According to r²SCAN, pyrochlore PbSnO₃ has a states at the Fermi level of 0.34 per eV per atom.

According to r²SCAN, tetragonal Sc-Ru-Ir compound Sc₄RuIr (No. 123) has a states at the Fermi level of 0.64 per eV per atom.

According to r²SCAN, Mg2IrGa (P63/mmc) has a states at the Fermi level of 0.52 per eV per atom.

According to r²SCAN, tetragonal Hf-Mo-Zn compound Hf₂MoZn (No. 123) has a states at the Fermi level of 0.81 per eV per atom.

According to r²SCAN, cubic Fe-Rh compound Fe₉Rh₇ (No. 221) has a states at the Fermi level of 0.61 per eV per atom.

According to r²SCAN, orthorhombic La-Pt-Al compound La₃Pt₅Al₆ (No. 59) has a states at the Fermi level of 0.53 per eV per atom.

According to r²SCAN, CrB-type NbB has a states at the Fermi level of 0.23 per eV per atom.

At the r2SCAN+U+rVV10 level, BaAgCuBr5 (C2/c) shows a states at the Fermi level of 0.36 per eV per atom.